DFT results

Rb2AgMnF6 (space group Fm-3m, cubic) / MACE-MPA-0 (machine-learned potential) / cell volume 691.3 Å³ / number of atoms in the cell 40 / volume per atom 17.28 Å³